Computed values

DFT-r2SCAN predicts that orthorhombic Au1 Zn2 (Pnma) has a net magnetic moment of 0.00 μB per formula unit.